First-principles data

1. hexagonal SnRh (P6₃/mmc, No. 194): DFT-r2SCAN Vzz at the Rh nucleus -10.7 ×10²¹ V/m², electric field gradient asymmetry η at the rhodium nucleus 0.00, Vzz at the Sn nucleus 6.01 ×10²¹ V/m², electric field gradient asymmetry η at the tin nucleus 0.00
2. tetragonal PdRhV₂ (P4/mmm, No. 123): DFT-r2SCAN Vzz at the Pd nucleus 1.94 ×10²¹ V/m², electric field gradient asymmetry η at the palladium nucleus 0.00, absolute value of eQV_zz/h at the palladium nucleus 30.9 MHz, position of the highest-frequency peak in the palladium NQR spectrum 9.27 MHz
3. Mo₆InS₈ Chevrel phase: DFT-r2SCAN Vzz at the In nucleus -22.6 ×10²¹ V/m², electric field gradient asymmetry η at the indium nucleus 0.00, absolute value of eQV_zz/h at the indium nucleus 422 MHz, position of the highest-frequency peak in the indium NQR spectrum 70.3 MHz, Vzz at the Mo nucleus 2.12 ×10²¹ V/m², electric field gradient asymmetry η at the molybdenum nucleus 0.54
4. Ba2RhCuGa6 (R-3m): DFT-r2SCAN Vzz at the Cu nucleus 1.59 ×10²¹ V/m², electric field gradient asymmetry η at the copper nucleus 0.00, absolute value of eQV_zz/h at the copper nucleus 8.44 MHz, position of the highest-frequency peak in the copper NQR spectrum 4.22 MHz, Vzz at the Ga nucleus -8.42 ×10²¹ V/m², electric field gradient asymmetry η at the gallium nucleus 0.35
5. Co3B7O13Cl (R3c): r2SCAN+U Vzz at the Co nucleus 9.38 ×10²¹ V/m², electric field gradient asymmetry η at the cobalt nucleus 0.54, absolute value of eQV_zz/h at the cobalt nucleus 95.2 MHz, position of the highest-frequency peak in the cobalt NQR spectrum 19.8 MHz, Vzz at the Cl nucleus -2.29 ×10²¹ V/m², electric field gradient asymmetry η at the chlorine nucleus 0.02
6. rhombohedral GaPt₈Ba₃ (R3m, No. 160): DFT-r2SCAN Vzz at the Ga nucleus -7.33 ×10²¹ V/m², electric field gradient asymmetry η at the gallium nucleus 0.00, absolute value of eQV_zz/h at the gallium nucleus 30.3 MHz, position of the highest-frequency peak in the gallium NQR spectrum 15.1 MHz
7. tetragonal PtHfSr (P4/nmm, No. 129): DFT-r2SCAN Vzz at the Sr nucleus -2.46 ×10²¹ V/m², electric field gradient asymmetry η at the strontium nucleus 0.00, absolute value of eQV_zz/h at the strontium nucleus 18.2 MHz, position of the highest-frequency peak in the strontium NQR spectrum 3.03 MHz, electric field gradient asymmetry η at the hafnium nucleus 0.00
8. monoclinic Sn₄Ag₂Na₃ (C2/m, No. 12): DFT-r2SCAN Vzz at the Ag nucleus 13.7 ×10²¹ V/m², electric field gradient asymmetry η at the silver nucleus 0.09
9. triclinic C₃₀H₃₆Cl₄Mn₂N₆ (P1̄, No. 2): r2SCAN+rVV10 Vzz at the Mn nucleus -3.55 ×10²¹ V/m², electric field gradient asymmetry η at the manganese nucleus 0.83, absolute value of eQV_zz/h at the manganese nucleus 28.4 MHz, position of the highest-frequency peak in the manganese NQR spectrum 7.71 MHz
10. TiNbZn4 (Pmmm): DFT-r2SCAN Vzz at the Ti nucleus -7.68 ×10²¹ V/m², electric field gradient asymmetry η at the titanium nucleus 0.13, absolute value of eQV_zz/h at the titanium nucleus 45.8 MHz, position of the highest-frequency peak in the titanium NQR spectrum 9.81 MHz, Vzz at the Nb nucleus -19.5 ×10²¹ V/m², electric field gradient asymmetry η at the niobium nucleus 0.08
11. trigonal DyPbCsI₆ (P312, No. 149): r2SCAN+rVV10 Vzz at the I nucleus -15.9 ×10²¹ V/m², electric field gradient asymmetry η at the iodine nucleus 0.49, absolute value of eQV_zz/h at the iodine nucleus 265 MHz, position of the highest-frequency peak in the iodine NQR spectrum 76.1 MHz
12. orthorhombic BiInMg (Pnma, No. 62): r2SCAN+rVV10 Vzz at the Mg nucleus 0.33 ×10²¹ V/m², electric field gradient asymmetry η at the magnesium nucleus 0.15, absolute value of eQV_zz/h at the magnesium nucleus 1.60 MHz, position of the highest-frequency peak in the magnesium NQR spectrum 0.477 MHz, Vzz at the In nucleus -6.50 ×10²¹ V/m², electric field gradient asymmetry η at the indium nucleus 0.17
13. tetragonal NiCoSrSi₂ (I4̄m2, No. 119): DFT-r2SCAN Vzz at the Sr nucleus -3.30 ×10²¹ V/m², electric field gradient asymmetry η at the strontium nucleus 0.00, absolute value of eQV_zz/h at the strontium nucleus 24.3 MHz, position of the highest-frequency peak in the strontium NQR spectrum 4.06 MHz, Vzz at the Co nucleus -3.31 ×10²¹ V/m², electric field gradient asymmetry η at the cobalt nucleus 0.00
14. Au5Zn5Ga2 (P-1): DFT-r2SCAN Vzz at the Ga nucleus -3.78 ×10²¹ V/m², electric field gradient asymmetry η at the gallium nucleus 0.87, absolute value of eQV_zz/h at the gallium nucleus 15.6 MHz, position of the highest-frequency peak in the gallium NQR spectrum 8.75 MHz
15. monoclinic C₇H₇IN₂O (C2/c, No. 15): r2SCAN+rVV10 Vzz at the O nucleus -14.3 ×10²¹ V/m², electric field gradient asymmetry η at the oxygen nucleus 0.41, absolute value of eQV_zz/h at the oxygen nucleus 8.87 MHz, position of the highest-frequency peak in the oxygen NQR spectrum 2.58 MHz, Vzz at the I nucleus 106 ×10²¹ V/m², electric field gradient asymmetry η at the iodine nucleus 0.05
16. C6H14F4HfN2O2 (C2/c): r2SCAN+rVV10 Vzz at the N nucleus -5.76 ×10²¹ V/m², electric field gradient asymmetry η at the nitrogen nucleus 0.07, absolute value of eQV_zz/h at the nitrogen nucleus 2.85 MHz, position of the highest-frequency peak in the nitrogen NQR spectrum 2.19 MHz, Vzz at the Hf nucleus -16.1 ×10²¹ V/m², electric field gradient asymmetry η at the hafnium nucleus 0.00
17. Ac2PaPuN6 (P21/c): DFT-r2SCAN Vzz at the Ac nucleus -19.1 ×10²¹ V/m², electric field gradient asymmetry η at the actinium nucleus 0.03
18. orthorhombic BaLiRb₂Br₅ (Cmc2₁, No. 36): r2SCAN+rVV10 Vzz at the Li nucleus 0.086 ×10²¹ V/m², electric field gradient asymmetry η at the lithium nucleus 0.36, absolute value of eQV_zz/h at the lithium nucleus 0.083 MHz, position of the highest-frequency peak in the lithium NQR spectrum 0.043 MHz, Vzz at the Ba nucleus 6.19 ×10²¹ V/m², electric field gradient asymmetry η at the barium nucleus 0.93
19. Y3SiS2 (P-3m1): DFT-r2SCAN Vzz at the Si nucleus 0.77 ×10²¹ V/m², electric field gradient asymmetry η at the silicon nucleus 0.00, Vzz at the S nucleus -1.19 ×10²¹ V/m², electric field gradient asymmetry η at the sulfur nucleus 0.00, absolute value of eQV_zz/h at the sulfur nucleus 1.99 MHz, position of the highest-frequency peak in the sulfur NQR spectrum 0.995 MHz
20. trigonal InLa₆Ge₂S₁₄ (P3, No. 143): DFT-r2SCAN Vzz at the In nucleus 1.48 ×10²¹ V/m², electric field gradient asymmetry η at the indium nucleus 0.00, absolute value of eQV_zz/h at the indium nucleus 27.6 MHz, position of the highest-frequency peak in the indium NQR spectrum 4.61 MHz
21. monoclinic VNiTe₄ (C2/m, No. 12): r2SCAN+rVV10 Vzz at the Ni nucleus 1.41 ×10²¹ V/m², electric field gradient asymmetry η at the nickel nucleus 0.82, absolute value of eQV_zz/h at the nickel nucleus 5.53 MHz, position of the highest-frequency peak in the nickel NQR spectrum 3.06 MHz, Vzz at the V nucleus -4.37 ×10²¹ V/m², electric field gradient asymmetry η at the vanadium nucleus 0.77
22. FrOsF6 (R-3m): DFT-r2SCAN Vzz at the Fr nucleus 7.84 ×10²¹ V/m², electric field gradient asymmetry η at the francium nucleus 0.00, Vzz at the F nucleus 13.7 ×10²¹ V/m², electric field gradient asymmetry η at the fluorine nucleus 0.06
23. monoclinic Tl₂KRb₃F₆ (C2/m, No. 12): DFT-r2SCAN Vzz at the K nucleus 0.34 ×10²¹ V/m², electric field gradient asymmetry η at the potassium nucleus 0.36, absolute value of eQV_zz/h at the potassium nucleus 0.489 MHz, position of the highest-frequency peak in the potassium NQR spectrum 0.250 MHz, Vzz at the Tl nucleus 2.20 ×10²¹ V/m², electric field gradient asymmetry η at the thallium nucleus 0.01
24. LaNi2PN (Cmcm): DFT-r2SCAN Vzz at the La nucleus 17.2 ×10²¹ V/m², electric field gradient asymmetry η at the lanthanum nucleus 0.69, absolute value of eQV_zz/h at the lanthanum nucleus 85.7 MHz, position of the highest-frequency peak in the lanthanum NQR spectrum 17.4 MHz, Vzz at the Ni nucleus -4.13 ×10²¹ V/m², electric field gradient asymmetry η at the nickel nucleus 0.66
25. Ba2SrLaSe4 (P2/m): r2SCAN+rVV10 Vzz at the Sr nucleus 1.16 ×10²¹ V/m², electric field gradient asymmetry η at the strontium nucleus 0.04, absolute value of eQV_zz/h at the strontium nucleus 8.54 MHz, position of the highest-frequency peak in the strontium NQR spectrum 1.42 MHz, Vzz at the La nucleus 1.83 ×10²¹ V/m², electric field gradient asymmetry η at the lanthanum nucleus 0.27
26. rhombohedral Zn₂Ca₂SrSi₂ (R3̄m, No. 166): r2SCAN+rVV10 Vzz at the Sr nucleus -0.85 ×10²¹ V/m², electric field gradient asymmetry η at the strontium nucleus 0.00, absolute value of eQV_zz/h at the strontium nucleus 6.27 MHz, position of the highest-frequency peak in the strontium NQR spectrum 1.05 MHz, Vzz at the Ca nucleus -0.03 ×10²¹ V/m², Vzz at the Zn nucleus 9.52 ×10²¹ V/m²
27. Al2B12H12 (Fm-3): DFT-r2SCAN Vzz at the Al nucleus 0.00 ×10²¹ V/m², Vzz at the B nucleus -0.75 ×10²¹ V/m², electric field gradient asymmetry η at the boron nucleus 0.15, absolute value of eQV_zz/h at the boron nucleus 0.733 MHz, position of the highest-frequency peak in the boron NQR spectrum 0.368 MHz, Vzz at the H nucleus 1.94 ×10²¹ V/m²
28. orthorhombic Ag₂GeTeS₂ (Imm2, No. 44): r2SCAN+rVV10 Vzz at the Ag nucleus 6.17 ×10²¹ V/m², electric field gradient asymmetry η at the silver nucleus 0.47, Vzz at the Ge nucleus -6.96 ×10²¹ V/m², electric field gradient asymmetry η at the germanium nucleus 0.64, absolute value of eQV_zz/h at the germanium nucleus 33.0 MHz, position of the highest-frequency peak in the germanium NQR spectrum 5.31 MHz
29. trigonal MnMgAsO₆ (P3̄1c, No. 163): r2SCAN+U Vzz at the O nucleus 6.46 ×10²¹ V/m², electric field gradient asymmetry η at the oxygen nucleus 0.96, absolute value of eQV_zz/h at the oxygen nucleus 4.00 MHz, position of the highest-frequency peak in the oxygen NQR spectrum 1.06 MHz
30. tetragonal Rh₂FeV (I4/mmm, No. 139): DFT-r2SCAN Vzz at the V nucleus 1.30 ×10²¹ V/m², electric field gradient asymmetry η at the vanadium nucleus 0.00, absolute value of eQV_zz/h at the vanadium nucleus 1.63 MHz, position of the highest-frequency peak in the vanadium NQR spectrum 0.350 MHz, Vzz at the Fe nucleus 1.55 ×10²¹ V/m², electric field gradient asymmetry η at the iron nucleus 0.00
31. orthorhombic NiMn₃P₂ (Pmc2₁, No. 26): DFT-r2SCAN Vzz at the Ni nucleus 0.19 ×10²¹ V/m², electric field gradient asymmetry η at the nickel nucleus 0.35, absolute value of eQV_zz/h at the nickel nucleus 0.728 MHz, position of the highest-frequency peak in the nickel NQR spectrum 0.371 MHz
32. rhombohedral BiLi₆CsO₆ (R3̄m, No. 166): DFT-r2SCAN Vzz at the O nucleus 9.31 ×10²¹ V/m², electric field gradient asymmetry η at the oxygen nucleus 0.05, absolute value of eQV_zz/h at the oxygen nucleus 5.76 MHz, position of the highest-frequency peak in the oxygen NQR spectrum 1.73 MHz